{"formula": "Bi2 Cs2 Rb1 Sc1", "sg": "Ibam", "xc": "r2SCAN+rVV10", "average Bader volume per Cs atom [Å3]": 46.2, "average Bader volume per Rb atom [Å3]": 30.8, "average Bader volume per Sc atom [Å3]": 15.2, "average Bader volume per Bi atom [Å3]": 66.5}
{"formula": "Fe1 Mn1 Zn4", "sg": "P4/mmm", "xc": "r2SCAN", "bulk modulus B [GPa]": 98}
{"formula": "Mn1 V5", "sg": "Cmmm", "xc": "r2SCAN", "ρ [g/cm3]": 6.57}
{"formula": "Ba1 F1 Sc1 Se2", "sg": "P4/mmm", "case": "at 300 K", "xc": "r2SCAN", "lattice thermal conductivity [W/m·K]": 4.8, "lattice thermal conductivity κ_pure of isotopically pure material [W/m·K]": 4.8, "polycrystalline lattice thermal conductivity (100 nm grain size) [W/m·K]": 4.0, "lattice component of thermal diffusivity [mm²/s]": 2.9, "volumetric specific heat at constant volume [MJ/(m³ K)]": 1.63, "heat-capacity-weighted anharmonic linewidth-to-frequency ratio in percent": 2.2}
{"formula": "Al0.867Rh0.133P", "sg": "F-43m", "case": "statistically disordered mixed crystal", "xc": "r2SCAN", "average Al–P nearest-neighbor distance [Å]": 2.37, "average Rh–P nearest-neighbor distance [Å]": 2.28}
{"formula": "kermesite (antimony oxysulfide)", "case": "S_Sb, site 2i at 0.01 0.16 0.13, in the growth that favours it most", "xc": "r2SCAN+rVV10 with HSE06 band edges", "defect formation energy E^f for a mid-gap Fermi level [eV]": 2.15}
{"formula": "Ag1 Lu1 Si1", "sg": "P-62m", "xc": "HSE06 with spin–orbit coupling", "Seebeck coefficient Sa of the undoped material at room temperature [μV/K]": -5, "Seebeck coefficient Sa of the undoped material at 600 K [μV/K]": 2, "Seebeck coefficient Sa of the undoped material at 900 K [μV/K]": 16, "Seebeck coefficient Sc of the undoped material at room temperature [μV/K]": -24, "Seebeck coefficient Sc of the undoped material at 600 K [μV/K]": -31, "Seebeck coefficient Sc of the undoped material at 900 K [μV/K]": -27}
{"formula": "scandium sesquiselenide", "sg": "C2/m", "case": "Mg_Sc, site 2d at 0 0.5 0.5", "xc": "HSE06", "ε(0/-) − Ev [eV]": 0.01, "Ec − ε(0/-) [eV]": 1.39}